{"formula": "ordered Ga1.5Al0.5O3", "sg": "P-1", "xc": "r²SCAN", "Pugh's ductility index (B/G)": 2.15, "longitudinal wave velocity [km/s]": 7.50, "shear wave velocity [km/s]": 4.02, "average sound velocity [km/s]": 4.49, "Debye temperature T_D [K]": 617, "κ_min [W m⁻¹ K⁻¹]": 1.8}